compound, symmetry, theory, conventional cell volume [Å³], number of formula units Z
Al3ScY2La2O12, "P-4, No. 81", MACE-MPA-0 (machine-learned potential), 226.6, 1